When As4Se8Si (P-4, #81) (light: 638, lifetime: 1, gap: HSE06, bands: semilocal) is calculated with AMSET (on r2SCAN's bands), the mobility of electrons in the cell is 130.1 cm²/(V s) and the mobility of holes in the cell is 25.4 cm²/(V s).